| Crystal | Symmetry | Theory | ⟨ε2^inter⟩ (800–2500 nm) |
|---|---|---|---|
| Zr₄C₂P | Cmcm, orthorhombic | r2SCAN | 33 |
| Ti4CrTc5 | P4/mmm | r2SCAN | 43 |
| ZrTiSe | P4/nmm, tetragonal | r2SCAN | 22 |
| WNi6Sb | Pmm2 | r2SCAN | 40 |
| TiNiRuIr | Pmmm, orthorhombic | r2SCAN | 44 |
| Pd₆Sn₂As | P-62m, hexagonal | r2SCAN | 31 |
| SrNb₆Sn₆ | P6/mmm, hexagonal | r2SCAN | 39 |
| Zr₆B₂CS₃ | C2/m, monoclinic | r2SCAN | 9.2 |
| ordered Hf₀.₅Ti₀.₅B₂ | Immm, orthorhombic | r2SCAN | 33 |
| Ba₃Pd₄Bi₂Sb₂ | P-3m1, trigonal | r²SCAN+rVV10 | 17 |
| Ca₂AlSn | P2₁/m, monoclinic | r2SCAN | 9.7 |
| VRh5Zn4 | P4/mmm | r2SCAN | 37 |
| Y₃Ag₄Si₄ | Immm, orthorhombic | r2SCAN | 18 |
| AcAuGa₆ | P4/mmm, tetragonal | r2SCAN | 52 |
| La₂Ni₂I | P-6m2, hexagonal | r²SCAN+rVV10 | 21 |
| CuSbTe₃ | P2₁/m, monoclinic | r²SCAN+rVV10 | 25 |